DFT results

| Crystal | Method | Conventional cell volume [Å³] | Number of atoms in the cell | Volume per atom [Å³] |
|---|---|---|---|---|
| beta-NiAl | EAM (force field) | 26.65 | 2 | 13.32 |